DFT results

compound & symmetry & method & result \\
\hline
Y8C3N & R-3m & r²SCAN+rVV10 & magnetic polarization J 0.060 T; spin polarization P at the Fermi energy -4 % \\
HoAu$_2$In & Fm-3m, No. 225 & r²SCAN & plasma frequency 6.5 eV; ⟨v_F²⟩^(1/2) 0.94 ×10⁶ m/s; density of states at the Fermi level for both spins 0.38 per eV per atom; EPC constant λ 0.68; transport e-ph coupling strength (λ$_{tr}$) 0.69; phonon energy at which the cumulative transport electron-phonon coupling reaches half its total 5.4 meV \\